## NbCl₅ (space group P1̄, No. 2)
r²SCAN results
cell volume V (Z = 2): 341.5 Å³

## Nb₂TiC₃ (space group P3̄m1, No. 164)
PBE results
volume of the unit cell (Z = 1): 65.38 Å³
volume per atom: 10.90 Å³

## LiFeF₄ (space group Cmmm, No. 65)
PET-OMat-S (machine-learned potential) results
remark: not the ground state
unit cell volume (Z = 2): 136.9 Å³

## AgCdMo₂F₁₆ (space group P1̄, No. 2)
r2SCAN+U results
volume of the conventional unit cell: 317.6 Å³
number of formula units Z: 1

## BaSnTi₂O₆ (space group I4mm, No. 107)
MACE-MPA-0+D3(BJ) (machine-learned potential) results
remark: doubtful: it relaxed to a cell whose proportions differ from the given one's by over 8%
conventional cell volume (20 atoms): 280.4 Å³
volume per atom: 14.02 Å³

## In₇PAs₆ (space group R3m, No. 160)
GFN1-xTB (tight binding) results
unit cell volume (hexagonal axes, Z = 3): 1170 Å³
volume per atom: 27.86 Å³

## SrMg₂As₂ (space group P3̄m1, No. 164)
LDA results
unit-cell volume (Z = 1): 119.3 Å³

## Sc₃GaS (space group Pnma, No. 62)
r²SCAN results
volume of the unit cell (Z = 4): 397.2 Å³
volume per atom: 19.86 Å³

## Co3In4Ga3 (space group Im-3m)
r²SCAN results
unit cell volume (Z = 4): 716.4 Å³

## Li2BeF4 (space group R-3)
r²SCAN results
cell volume (hexagonal axes, 126 atoms): 1348 Å³

## Hf₂TiN (space group Immm, No. 71)
r²SCAN results
conventional cell volume (8 atoms): 129.3 Å³

## NiCu₂Sn₄ (space group C2/m, No. 12)
PBEsol results
unit cell volume (14 atoms): 260.2 Å³

## Ta₆Nb₆Pd₃Pt (space group R3, No. 146)
r²SCAN results
conventional cell volume (hexagonal axes): 829.8 Å³
number of atoms in the cell: 48

## vacancy-ordered double perovskite Rb₂SnCl₆ (space group Fm3̄m, No. 225)
AM05 results
conventional cell volume: 1126 Å³
number of formula units Z: 4

## Ag₂InScO₄ (space group P3̄m1, No. 164)
PBEsol results
conventional cell volume (Z = 1): 112.8 Å³
volume per atom: 14.10 Å³

## ScGaN₂ (space group P3m1, No. 156)
PBEsol results
unit cell volume: 51.15 Å³
number of formula units Z: 1

## LaMg2GaO5 (space group P-1)
r²SCAN results
volume of the unit cell: 846.0 Å³
number of formula units Z: 8

## Ag₂GeTeS₂ (space group Cc, No. 9)
r²SCAN results
volume of the conventional unit cell: 605.8 Å³
number of formula units Z: 4
volume per atom: 25.24 Å³

## YIr₂Sn₂ (space group P4/nmm, No. 129)
r²SCAN results
unit cell volume (10 atoms): 209.7 Å³

## CrRh₃ (space group Pm3̄m, No. 221)
PBE results
unit cell volume: 54.76 Å³
number of formula units Z: 1
volume per atom: 13.69 Å³

## CoNiGeSi (space group Pmc21)
PET-MAD-S 1.6 (machine-learned potential) results
unit cell volume (8 atoms): 98.75 Å³
volume per atom: 12.34 Å³

## rocksalt CdTe (space group Fm3̄m, No. 225)
SCAN results
unit cell volume: 221.0 Å³
number of formula units Z: 4

## α-Sn
r²SCAN results
unit cell volume: 282.9 Å³
number of atoms in the cell: 8

## Rb₃CuZrS₄ (space group Cm, No. 8)
r²SCAN results
volume of the conventional unit cell: 575.3 Å³
number of atoms in the cell: 18